First-principles data

CuYSb₂ [No. 129], (103) facet / GGA-PBEsol / surface energy: 0.9 J/m^2
Al₃InN₂P₂ [No. 6], silicon dopant on an indium site, substitution level 1/4 / r²SCAN / substitutional energy: -0.3 eV
AlGa₆Mg [No. 123], at p = 5 GPa / LDA / electronic DOS in a window of about ±0.2 eV centered on the Fermi energy: 0.354 states/eV per atom
crystalline OsPt gate electrode on HfO₂ / r²SCAN with HSE06 band edges (remark: a learned potential made the glass; doubtful) / Schottky barrier Φp: 2.839 eV
BiSn₂In₆ [No. 15] / r²SCAN / average volume of indium atoms by Bader partitioning: 26.6 Å^3 / average volume of tin atoms by Bader partitioning: 29.8 Å^3 / average volume of bismuth atoms by Bader partitioning: 33.8 Å^3
AgTi₂ZrC [No. 123] / r²SCAN / λ_dip (reflectance): 740 nm / reflectivity at the dip: 47 %
Sc₃Th₅ [No. 123] / r²SCAN / optical absorption per unit volume of a small spherical particle in water between 400 and 700 nm: 9.3 μm²/μm³ / optical absorption per unit volume of a small spherical particle in water between 700 and 1350 nm: 2.6 μm²/μm³
B1 LaP / r²SCAN+D4 / computed smallest direct gap: 0.32 eV
C₂₄H₃₄N₂O₂Si₂ [No. 2] / r²SCAN+rVV10 / Vzz at the N nucleus: -9.40 ×10²¹ V/m² / EFG asymmetry parameter η at the N site: 0.18 / absolute value of eQV_zz/h at the nitrogen nucleus: 4.65 MHz / position of the highest-frequency peak in the nitrogen NQR spectrum: 3.70 MHz / Vzz at the Si nucleus: 5.92 ×10²¹ V/m² / EFG asymmetry parameter η at the Si site: 0.06
delafossite CrAgO₂ [No. 166], at 600 kelvin / r²SCAN+U / a-axis phonon thermal conductivity κph: 24 W/(m·K) / b-direction phonon thermal conductivity kph: 24 W/(m·K) / c-axis phonon thermal conductivity kph: 17 W/(m·K)
Sc3SiC [Cmcm] / r²SCAN / unscreened Drude plasma frequency ħω_p: 2.90 eV / lowest unscreened intraband plasma energy over electric-field directions: 1.34 eV / lowest bulk plasmon energy: 16.28 eV / solar energy absorption of an opaque layer: 54 % / visible light transmittance of a 10 nm film: 33 % / energy width ΔE of the hyperbolic window: 0.18 eV
VO(SO₄)·3H₂O [No. 14] / HSE / computed smallest direct gap: 4.54 eV
vacancy-ordered double perovskite RuRb₂Cl₆ / r²SCAN+rVV10 / site-resolved magnetic moment (Ru): 1.35 μ_B / site-resolved magnetic moment (Cl): 0.05 μ_B
ScBa₃P₃ [No. 62] / r²SCAN+rVV10 / bulk modulus: 38 GPa
Ba2Cu2In [Cmmm] / r²SCAN / Ba 5d PDOS at EF (states/eV/Ba atom): 0.62 / Cu 3d PDOS at EF (states/eV/Cu atom): 0.058 / In 5s PDOS at EF (states/eV/In atom): 0.039 / In 5p PDOS at EF (states/eV/In atom): 1.00
AuGa on 3C-SiC(110) / r²SCAN / interface energy per unit area: 1.80 J/m^2
W₅Mo₃ [No. 25] / GGA-PBEsol / electronic DOS in a window of about ±0.2 eV centered on the Fermi energy: 0.399 states/eV per atom / shear modulus (VRH average): 129.3 GPa / Young's modulus E in the Hill approximation: 339.3 GPa / polycrystalline Poisson's ratio ν (Hill average): 0.312 / speed of sound (longitudinal, polycrystalline): 5.465 km/s / polycrystalline shear wave velocity: 2.856 km/s
Zn₄MgS₅ [No. 156], native zinc interstitial / r²SCAN with HSE06 band edges (remark: further charges may be stable) / (+/2+) double donor level above the valence band: 2.01 eV / (+/2+) double donor level below the conduction band: 1.44 eV / (0/+) donor level above the valence band: 2.03 eV / (0/+) donor level below the conduction band: 1.42 eV
CdGe₂O₅ [No. 2] / GGA-PBEsol / ΔEf: -1.6 eV atom⁻¹
AuRb₃C₄N₄ [No. 161] / HISS+SOC / mean atomic volume: 23 Å3/atom
V2Te2O7F2 [P-1] / r²SCAN+U+rVV10 / G: 38.1 GPa / Young's modulus: 91.4 GPa / Poisson coefficient: 0.20 / mass per unit volume: 5.09 g/cm^3 / bulk modulus under hydrostatic loading: 43.2 GPa / universal anisotropy factor AU: 2.0
PdCdO₃ [No. 148] / r²SCAN / ΔE_hull: 42 meV/atom / atomization energy per atom: 3.55 eV atom⁻¹ / mass per unit volume: 7.27 g/cm^3
Na₂Ba₂B₁₀O₁₉H₂ [No. 5] / r²SCAN / ΔE_hull: 0.0 meV/atom / atomization energy per atom: 6.22 eV atom⁻¹ / mass per unit volume: 3.42 g/cm^3
PbLi₂F₆ [No. 146], nickel dopant on a lithium site (site 1 of 2), substitution level 1/8 / r²SCAN / unit cell dimension a: 5.316 Å / c-axis length: 13.82 Å / doped-site bond distance d_avg, averaged over the 6 nearest neighbours: 1.991 Å / per-atom volume change ΔV/V0: 1.532 %